Calculated properties

crystal & space group & case & functional & remark & result \\
\hline
Ti2GaN & P63/mmc & (10-10) surface, 5.2 Å film & HSE & - & work function Φ 4.38 eV \\
Au2AgGe & P4/mmm & - & r²SCAN & - & incompressibility 114 GPa \\
rhombohedral Sr₃LuB₃O₉ & R3̄ & - & r²SCAN & - & CBM effective mass 0.50 m0 \\
cubic Sc₂O₃(100)/cubic MgTe₂(100) heterojunction & - & - & r2SCAN+rVV10 with HSE06 band edges & - & valence band lineup (Sc₂O₃ measured from MgTe₂) -2.32 eV; conduction band lineup (Sc₂O₃ measured from MgTe₂) 1.63 eV \\
K3(AsF6)Cl2 & C2/m & - & r²SCAN & - & mean Bader effective charge Q_B of K 0.88 e; mean Bader effective charge Q_B of As 3.26 e; mean Bader effective charge Q_B of Cl -0.84 e; mean Bader effective charge Q_B of F -0.71 e \\
tetragonal Sn₂Ni₉V & P4/mmm & - & r²SCAN & - & ε_1 at 633 nm -10; imaginary part of the relative permittivity at 633 nm 27 \\
orthorhombic germanium monosulfide & - & Cl on the S site, in the growth limit that most favours this defect & r2SCAN+rVV10 with HSE06 band edges & - & E_form at the VBM (q = +1) 0.07 eV; E_form at the VBM (q = -1) 2.77 eV \\
orthorhombic GeSO₄ & Pnma & - & the Bethe-Salpeter equation (on r2SCAN's bands) & - & Bethe-Salpeter binding energy E_b of the first singlet exciton 1.036 eV; energy offset ΔE of the lowest optically bright exciton from the lowest singlet state 120 meV; energy of the first non-dark singlet exciton relative to the lowest singlet 120 meV; first bright exciton's total oscillator strength 2.85 per nm³; oscillator strength f of the lowest-energy bright exciton, maximized over light polarization 8.6 per nm³; ΔE_ST 1491.6 meV \\
monoclinic Ga₈Ag₂Pd₃ & P2/m & - & r²SCAN & - & density of electronic states at ε_F 0.30 per eV per atom \\
hexagonal AlGaTi₄N₂ & P6̄m2 & - & OFR2 & - & mean density of states in a window of roughly ±0.2 eV centred on E_F 0.425 states/eV per atom \\
tetragonal Ag₃ScSr₂Sb₄ & P4̄m2 & - & r2SCAN+rVV10 & - & resistivity × MFP, worst axis 273 ×10⁻¹⁶ Ω m² \\
Mg5Ga4Bi & P4/mmm & - & r²SCAN & - & resistivity × MFP, worst axis 12.8 ×10⁻¹⁶ Ω m² \\
cubic TlNi₆Y₁₂ & Im3̄ & (321) slab & r²SCAN & - & surface energy γ 1.20 J/m^2 \\
GdB3O6 & C2/c & - & r²SCAN & - & C46 56.6 GPa \\
tetragonal SnFeBa₂O₆ & P4/mmm & - & r2SCAN+U & - & μ_0M 0.35 T; spin polarization of the density of states at the Fermi level 100 % \\
Ba5Bi2Te2 & R-3m & - & r2SCAN+rVV10 & - & G 12 GPa; elastic modulus (E) 31 GPa \\
rhombohedral Lu₆IO₁₂ & R3̄ & - & r²SCAN & - & energy above the convex hull 2 meV atom⁻¹; E_coh per atom 6.36 eV atom⁻¹; calculated density 9.17 g/cm^3; DFT+SOC formation energy -3.128 eV atom⁻¹ \\
monoclinic SbS₂ & C2/m & - & r2SCAN + SOC & The undoped crystal's own electrons and holes change the coefficient by 10 μV/K or more up to 10¹⁹ per cm³ at 900 K, and the second set's often at heavier doping and lower temperature too. Those values hang on the gap, and on giving electrons and holes the same relaxation time. r2SCAN usually makes a gap too narrow. HSE06 gives these bands a gap of 1.34 eV & intrinsic S(600 K) along the σ_max axis -505 μV K⁻¹; intrinsic S(900 K) along the σ_max axis -373 μV K⁻¹; undoped Seebeck coefficient along the second-best conducting direction at 600 K 3 μV K⁻¹; undoped Seebeck coefficient along the second-best conducting direction at 900 K 30 μV K⁻¹; thermoelectric power of the undoped crystal along its least conducting principal axis at 600 K 66 μV K⁻¹; thermoelectric power of the undoped crystal along its least conducting principal axis at 900 K 37 μV K⁻¹ \\
ScCoNiSi2 & I-4m2 & - & r²SCAN & - & PDOS(E_F) of scandium 3d orbitals per eV per atom of Sc 0.58; PDOS(E_F) of cobalt 3d orbitals per eV per atom of Co 0.56; PDOS(E_F) of nickel 3d orbitals per eV per atom of Ni 0.32; PDOS(E_F) of silicon 3p orbitals per eV per atom of Si 0.20 \\
monoclinic Sr₄Sb₂O & P2₁/m & - & r2SCAN+rVV10 & - & m_e* (4° from a*) 0.18 m0; m_e* along b 0.22 m0; m_e* at 4° from c 0.68 m0 \\
orthorhombic perovskite barium metaplumbate & - & - & r²SCAN & - & a-axis hole mass m_h,a 0.44 m0; hole mass parallel to the c-axis 0.99 m0; hole effective mass along the b axis 6.2 m0 \\
tetragonal Al₈Mn₄Tb & I4/mmm & (110) slab, a half layer of Mn termination above 2 Al & r²SCAN & 4f moments left out & local moment on the manganese atoms nearest the surface 3.87 Bohr magnetons \\
CuCNS & P63mc & - & r²SCAN & doubtful: two programs disagree under PBEsol & min. optical phonon freq. at Γ (imag. as negative) 26.52 cm⁻¹ \\
tetragonal MgAgAsO₄ & I4̄ & O-site vacancy & r2SCAN with HSE06 band edges & further charges may be stable & PL FWHM (300 K, electron capture, initial charge +1) 0.46 eV \\
Ca2MgSb2 & Cmc21 & - & r2SCAN+rVV10 and r2SCAN & - & frequency of the strongest Raman-active phonon 80 cm⁻¹; percentage of the total Raman spectral area in the strongest line 30; Raman efficiency dS/dΩ of the most intense line 1900 ×10⁻⁹ per cm per sr; total Raman scattering efficiency 6400 ×10⁻⁹ per cm per sr; isotropic average of the electronic dielectric tensor 9.24 \\
monoclinic barium orthotitanate & P2₁/c & Cr on the Ti site & r2SCAN with HSE06 band edges & Its formation energy is below zero at every Fermi level, so either the crystal takes up this defect in bulk, or a competing phase that would limit it isn't listed & ZPL position for electron capture by a center of charge +1 2.98 eV; relaxation energy E_rel (electron capture, initial charge +1) 1.00 eV; average phonon energy ⟨ħω⟩ for electron trapping at a defect of charge +1 87 meV; lower bound on the Huang–Rhys factor S for electron capture in charge state +1 11.5; classical barrier for nonradiative electron capture in the +1 charge state 0.98 eV; photoluminescence peak energy for radiative recombination of a conduction-band electron with the defect in charge state +1 1.98 eV \\
MgNiGa4 & Cmcm & - & r²SCAN & - & zz component of the Mg electric-field-gradient tensor in its principal axis system 1.75 ×10²¹ V/m²; magnesium electric field gradient (EFG) asymmetry parameter 0.38; Mg quadrupolar coupling magnitude 8.42 MHz; position of the highest-frequency peak in the magnesium NQR spectrum 2.46 MHz; zz component of the Ni electric-field-gradient tensor in its principal axis system 0.94 ×10²¹ V/m²; nickel electric field gradient (EFG) asymmetry parameter 0.06 \\
rhombohedral ZnB₂GeO₆ & R3̄ & - & HSE & - & enthalpy of formation -2.06 eV atom⁻¹ \\
C4H6O2Se2 & P-1 & - & rVV10 & - & min. optical phonon freq. at Γ (imag. as negative) 46.01 cm⁻¹ \\
orthorhombic BiEuSr₂Na₃P₂ & Amm2 & - & r2SCAN+rVV10 & - & mean Bader effective charge Q_B of Na 0.76 e; mean Bader effective charge Q_B of Sr 1.37 e; mean Bader effective charge Q_B of Eu 1.27 e; mean Bader effective charge Q_B of Bi -2.09 e; mean Bader effective charge Q_B of P -2.11 e \\
tetragonal InGeTe₂ & P4/mmm & - & WC & - & mean density of states in a window of roughly ±0.4 eV centred on E_F 0.402 states/eV per atom \\
tetragonal La₂CaSe₄ & I4̄2d & calculated at 600 K & r2SCAN+rVV10 & - & force from third-order IFCs as % of that from second-order IFCs at classical thermal displacements 23; percentage share of four-phonon interactions in the scattering of heat-conducting phonons 15; off-diagonal contribution to lattice thermal conductivity in percent 32 \\